Calculated properties

| Crystal | Space group | Theory | Result |
|---|---|---|---|
| Hf4ZrCN4 | R3m | DFT (PBEsol) | cell volume V (hexagonal axes) 348.2 Å³; number of atoms in the cell 30; volume per atom 11.61 Å³ |
| Cs3BS3 | R-3c | r²SCAN0 | cell volume V (hexagonal axes, 84 atoms) 3121 Å³ |
| CaMg2As2 | P-3m1 | r²SCAN+rVV10 | cell volume V 115.3 Å³; number of atoms in the cell 5; volume per atom 23.07 Å³ |
| Li6SbBi | R-3m | PET-OMAD-S+D3(BJ) (machine-learned potential) | cell volume V (hexagonal axes, Z = 3) 389.2 Å³; volume per atom 16.22 Å³ |
| Sc3SbTe2 | Immm | DFT (r2SCAN) | cell volume V 306.5 Å³; number of atoms in the cell 12 |
| NbCr | Pm-3m | rVV10 | cell volume V 30.25 Å³; number of atoms in the cell 2 |
| NiAs-type vanadium monotelluride | - | hybrid DFT (HSE06) | cell volume V (4 atoms) 92.92 Å³ |
| TiW | P4/nmm | DFT (PBEsol) | cell volume V 63.67 Å³; number of formula units Z 2 |
| VMoRh6 | P4/mmm | DFT (r2SCAN) | cell volume V 110.0 Å³; number of formula units Z 1 |
| InSbO2 | P63/mmc | hybrid DFT (HSE06) | cell volume V 126.7 Å³; number of formula units Z 2 |
| scandium oxysulphide (Sc2O2S) | P2_1/m | DFT (r2SCAN) | cell volume V (10 atoms) 146.7 Å³ |
| MoNi3Ge2Si2 | Pm | DFT (PBE) | cell volume V 111.0 Å³; number of atoms in the cell 8 |
| SbGaSe2Te | Cm | PBE+D3(BJ) | cell volume V (20 atoms) 506.5 Å³; volume per atom 25.33 Å³ |
| CdGe2Cl6 | P-3m1 | DFT-LDA | cell volume V (Z = 1) 211.3 Å³ |
| ZrTiSi2 | Pmn2_1 | PET-MAD-S 1.6 (machine-learned potential) | cell volume V 130.2 Å³; number of formula units Z 2 |
| barium iridium trioxide (BaIrO3) | C2/c | r²SCAN+rVV10 | cell volume V 810.6 Å³; number of atoms in the cell 60 |
| RbKTl2Cl4 | P2/m | PET-MAD-S 1.6 (machine-learned potential) | cell volume V 268.4 Å³; number of atoms in the cell 8 |
| V2Mo3 | R-3m | DFT (PBEsol) | cell volume V (hexagonal axes) 215.3 Å³; number of atoms in the cell 15 |
| LiSrCuSnSe4 | I-4 | r²SCAN+rVV10 | cell volume V 397.9 Å³; number of formula units Z 2 |
| CsCuNiCl6 | C2 | r²SCAN+U+rVV10 | cell volume V (18 atoms) 507.4 Å³ |
| Cd2AlSbCl4 | I41/a | r²SCAN+rVV10 | cell volume V 948.8 Å³; number of atoms in the cell 32; volume per atom 29.65 Å³ |
| CaBi2S2O2 | Cm | SevenNet-0 (machine-learned potential) | cell volume V (14 atoms) 355.6 Å³ |
| Pd6HfSn | Fm-3m | DFT (r2SCAN) | cell volume V 508.4 Å³; number of formula units Z 4 |
| BaZrP2 | R-3m | PET-OMAD-S (machine-learned potential) | cell volume V (hexagonal axes) 289.2 Å³; number of formula units Z 3 |